| formula | space group | case | theory | remark | result |
|---|---|---|---|---|---|
| ScZrN₂ | P4/mmm, No. 123 | uniaxial [110] strain of -0.5% | AM05 | - | density of states within about 0.2 eV of the Fermi level 0.222 states/eV per atom; mean Fermi velocity 8.726 10⁵ m/s |
| HfRh₂Zn | I4/mmm, No. 139 | at the lattice parameters of TaRh₂Zn | r2SCAN+D3(BJ)+SOC | - | density of states within about 0.2 eV of the Fermi level 0.377 states/eV per atom; mean Fermi velocity 6.436 10⁵ m/s |
| RuAl (ruthenium aluminide) | P2/m, No. 10 | at the lattice parameters of AgAl | HSE06 | - | density of states within about 0.2 eV of the Fermi level 0.686 states/eV per atom |
| Mg₆PtAg₂ | P3̄m1, No. 164 | (101̄0) surface, film 16.2 angstroms in thickness | HISS | doubtful: the cells may differ in a second way, such as a distortion that only some of them made, so their differences needn't come from the stated change | density of states within about 0.2 eV of the Fermi level 0.335 states/eV per atom |